[r²SCAN+rVV10, for the best-conducting or the mean polarisation] Hf₄C₃Cl₂ [P3̄m1]: energy of the lowest plasmon for the best-conducting or the mean polarisation = 21.84 eV
[r²SCAN] intermetallic NbNi₂Be [R3̄m]: density = 7.91 g/cm³, energy above competing phases = 44 meV/atom, cohesive energy = 5.18 eV/atom, states at Fermi level = 0.78 per eV per atom
[r²SCAN+rVV10] Hg2SiO4 [Fddd]: calculated band gap = 1.83 eV
[r²SCAN] intermetallic ScV₂Al₄ [I4/mmm]: volume = 15.9 Å³/atom